DFT results

r2SCAN shifted to the HSE06 gap gives orthorhombic perovskite NaTaO$_{3}$ (Pnma, #62) an optical absorption edge at 1 μm⁻¹ (direct transitions only) of 4.57 eV, a calculated onset–gap separation (E$_{onset}$ − E$_{gap}$) of 0.36 eV, an optical absorption edge at 10 μm⁻¹ (direct transitions only) of 4.78 eV, an α$_{direct}$ at λ = 589 nm of 0.00 per μm and a limiting efficiency of a 0.5-micrometre-thick solar cell based on the direct absorption spectrum of 0.0 %.
r2SCAN shifted to the HSE06 gap gives hexacelsian (BaAl$_{2}$Si$_{2}$O$_{8}$) (P-3, #147) an optical absorption edge at 1 μm⁻¹ (direct transitions only) of 7.32 eV, a calculated onset–gap separation (E$_{onset}$ − E$_{gap}$) of 0.61 eV, an optical absorption edge at 10 μm⁻¹ (direct transitions only) of 8.25 eV, an α$_{direct}$ at λ = 589 nm of 0.00 per μm and a limiting efficiency of a 0.5-micrometre-thick solar cell based on the direct absorption spectrum of 0.0 %.
r2SCAN+rVV10 shifted to the HSE06 gap predicts that C15H18NOP (P21) has an optical absorption edge at 1 μm⁻¹ (direct transitions only) of 4.13 eV, a calculated onset–gap separation (E$_{onset}$ − E$_{gap}$) of 0.07 eV, an optical absorption edge at 10 μm⁻¹ (direct transitions only) of 4.28 eV, an α$_{direct}$ at λ = 589 nm of 0.00 per μm and a limiting efficiency of a 0.5-micrometre-thick solar cell based on the direct absorption spectrum of 0.0 %.
r2SCAN shifted to the HSE06 gap with spin–orbit coupling gives orthorhombic Sc$_{2}$PaIO$_{8}$ (Cmmm, #65) an optical absorption edge at 1 μm⁻¹ (direct transitions only) of 3.61 eV, a calculated onset–gap separation (E$_{onset}$ − E$_{gap}$) of 0.62 eV, an optical absorption edge at 10 μm⁻¹ (direct transitions only) of 3.74 eV, an α$_{direct}$ at λ = 589 nm of 0.00 per μm and a limiting efficiency of a 0.5-micrometre-thick solar cell based on the direct absorption spectrum of 0.7 %.
r2SCAN shifted to the HSE06 gap predicts that trigonal BaTiTeO$_{6}$ (P-31c, #163) has an optical absorption edge at 1 μm⁻¹ (direct transitions only) of 4.88 eV, a calculated onset–gap separation (E$_{onset}$ − E$_{gap}$) of 0.61 eV, an optical absorption edge at 10 μm⁻¹ (direct transitions only) of 5.18 eV, an α$_{direct}$ at λ = 589 nm of 0.00 per μm and a limiting efficiency of a 0.5-micrometre-thick solar cell based on the direct absorption spectrum of 0.0 %.
r2SCAN shifted to the HSE06 gap predicts that scheelite-type LiLuF$_{4}$ has an optical absorption edge at 1 μm⁻¹ (direct transitions only) of 10.30 eV, a calculated onset–gap separation (E$_{onset}$ − E$_{gap}$) of 0.23 eV, an optical absorption edge at 10 μm⁻¹ (direct transitions only) of 11.04 eV, an α$_{direct}$ at λ = 589 nm of 0.00 per μm and a limiting efficiency of a 0.5-micrometre-thick solar cell based on the direct absorption spectrum of 0.0 %.
r2SCAN+rVV10 shifted to the HSE06 gap predicts that RbSn2BrCl4 (I4/mcm) has an optical absorption edge at 1 μm⁻¹ (direct transitions only) of 3.45 eV, a calculated onset–gap separation (E$_{onset}$ − E$_{gap}$) of 0.08 eV, an optical absorption edge at 10 μm⁻¹ (direct transitions only) of 3.65 eV, an α$_{direct}$ at λ = 589 nm of 0.00 per μm and a limiting efficiency of a 0.5-micrometre-thick solar cell based on the direct absorption spectrum of 1.4 %.
r2SCAN+U shifted to the HSE06 gap predicts that hexagonal Li$_{2}$Fe$_{3}$SbO$_{8}$ (P6$_{3}$mc, #186) has an optical absorption edge at 1 μm⁻¹ (direct transitions only) of 3.14 eV, a calculated onset–gap separation (E$_{onset}$ − E$_{gap}$) of 0.14 eV, an optical absorption edge at 10 μm⁻¹ (direct transitions only) of 3.89 eV, an α$_{direct}$ at λ = 589 nm of 0.00 per μm and a limiting efficiency of a 0.5-micrometre-thick solar cell based on the direct absorption spectrum of 2.5 %.